Computed values

[r2SCAN] Ba₂Au₄Ga₃Ge (space group P4̄m2, #115): intraband plasma frequency = 4.08 eV, rms band velocity at the Fermi level = 5.15 ×10⁵ m/s, ρλ = 16.9 ×10⁻¹⁶ Ω m², ωp,min = 2.62 eV, largest intraband plasma frequency = 4.65 eV, ρλ product along the best axis = 12.7 ×10⁻¹⁶ Ω m²
[r2SCAN] Co₄Pt (space group I4/m, #87): intraband plasma frequency = 6.19 eV, rms band velocity at the Fermi level = 4.39 ×10⁵ m/s, ρλ = 7.66 ×10⁻¹⁶ Ω m², ωp,min = 6.16 eV, largest intraband plasma frequency = 6.27 eV, ρλ product along the best axis = 6.88 ×10⁻¹⁶ Ω m²
[r2SCAN] Ti₄Mn₃Ru (space group P4/mmm, #123): intraband plasma frequency = 4.19 eV, rms band velocity at the Fermi level = 3.76 ×10⁵ m/s, ρλ = 11.4 ×10⁻¹⁶ Ω m², ωp,min = 2.91 eV, largest intraband plasma frequency = 4.70 eV, ρλ product along the best axis = 8.77 ×10⁻¹⁶ Ω m²
[r2SCAN] ScAu (space group P2₁/m, #11): intraband plasma frequency = 3.93 eV, rms band velocity at the Fermi level = 4.09 ×10⁵ m/s, ρλ = 14.3 ×10⁻¹⁶ Ω m², ωp,min = 3.17 eV, largest intraband plasma frequency = 4.69 eV, ρλ product along the best axis = 11.5 ×10⁻¹⁶ Ω m²
[r2SCAN] Zr₂V₃Mo (space group R3̄m, #166): intraband plasma frequency = 3.71 eV, rms band velocity at the Fermi level = 2.70 ×10⁵ m/s, ρλ = 10.2 ×10⁻¹⁶ Ω m², ωp,min = 3.57 eV, largest intraband plasma frequency = 3.96 eV, ρλ product along the best axis = 8.59 ×10⁻¹⁶ Ω m²
[r2SCAN] Sr₂Zn₅Sn₃ (space group P4mm, #99): intraband plasma frequency = 4.15 eV, rms band velocity at the Fermi level = 7.72 ×10⁵ m/s, ρλ = 23.5 ×10⁻¹⁶ Ω m², ωp,min = 2.36 eV, largest intraband plasma frequency = 4.81 eV, ρλ product along the best axis = 18.0 ×10⁻¹⁶ Ω m²
[r2SCAN] Ta₂CrMn (space group Fm3̄m, #225): intraband plasma frequency = 5.29 eV, rms band velocity at the Fermi level = 5.02 ×10⁵ m/s, ρλ = 10.2 ×10⁻¹⁶ Ω m², current spin polarisation P = -53 %
[r2SCAN] Ba₂Pd₆CuSi (space group C2/m, #12): intraband plasma frequency = 3.29 eV, rms band velocity at the Fermi level = 5.22 ×10⁵ m/s, ρλ = 24.3 ×10⁻¹⁶ Ω m², ωp,min = 2.96 eV, largest intraband plasma frequency = 3.56 eV, ρλ product along the best axis = 20.7 ×10⁻¹⁶ Ω m²
[r2SCAN] LaPdAuSn (space group P6₃mc, #186): intraband plasma frequency = 4.41 eV, rms band velocity at the Fermi level = 4.46 ×10⁵ m/s, ρλ = 13.5 ×10⁻¹⁶ Ω m², ωp,min = 3.20 eV, largest intraband plasma frequency = 4.91 eV, ρλ product along the best axis = 12.2 ×10⁻¹⁶ Ω m²
[r2SCAN] Zr₆AgO (space group P1̄, #2): intraband plasma frequency = 2.46 eV, rms band velocity at the Fermi level = 2.35 ×10⁵ m/s, ρλ = 20.8 ×10⁻¹⁶ Ω m², ωp,min = 2.04 eV, largest intraband plasma frequency = 2.85 eV, ρλ product along the best axis = 15.9 ×10⁻¹⁶ Ω m²
[r2SCAN] Sc₂CuZn (space group P4/mmm, #123): intraband plasma frequency = 4.64 eV, rms band velocity at the Fermi level = 4.65 ×10⁵ m/s, ρλ = 11.1 ×10⁻¹⁶ Ω m², ωp,min = 4.49 eV, largest intraband plasma frequency = 4.91 eV, ρλ product along the best axis = 10.3 ×10⁻¹⁶ Ω m²
[r2SCAN] BaZnSn (space group P6̄m2, #187): intraband plasma frequency = 1.54 eV, rms band velocity at the Fermi level = 3.05 ×10⁵ m/s, ρλ = 84.5 ×10⁻¹⁶ Ω m², ωp,min = 0.85 eV, largest intraband plasma frequency = 1.79 eV, ρλ product along the best axis = 69.2 ×10⁻¹⁶ Ω m²
[r2SCAN] Zr₂MnOs₃ (space group R3̄m, #166): intraband plasma frequency = 3.41 eV, rms band velocity at the Fermi level = 3.28 ×10⁵ m/s, ρλ = 15.2 ×10⁻¹⁶ Ω m², ωp,min = 3.30 eV, largest intraband plasma frequency = 3.47 eV, ρλ product along the best axis = 15.2 ×10⁻¹⁶ Ω m²
[r²SCAN+rVV10] rhenium(VI) chloride (ReCl₆) (space group R3̄, #148): intraband plasma frequency = 1.24 eV, rms band velocity at the Fermi level = 1.69 ×10⁵ m/s, ρλ = 57.2 ×10⁻¹⁶ Ω m², ωp,min = 1.17 eV, largest intraband plasma frequency = 1.35 eV, ρλ product along the best axis = 46.4 ×10⁻¹⁶ Ω m²
[r2SCAN] LaAu₂In₂ (space group P4/nmm, #129): intraband plasma frequency = 4.83 eV, rms band velocity at the Fermi level = 6.26 ×10⁵ m/s, ρλ = 14.3 ×10⁻¹⁶ Ω m², ωp,min = 4.26 eV, largest intraband plasma frequency = 5.08 eV, ρλ product along the best axis = 12.7 ×10⁻¹⁶ Ω m²
[r²SCAN+rVV10] Y6AsP2Te3 (space group C2/m): intraband plasma frequency = 3.84 eV, rms band velocity at the Fermi level = 6.20 ×10⁵ m/s, ρλ = 21.4 ×10⁻¹⁶ Ω m², ωp,min = 2.64 eV, largest intraband plasma frequency = 4.32 eV, ρλ product along the best axis = 16.8 ×10⁻¹⁶ Ω m²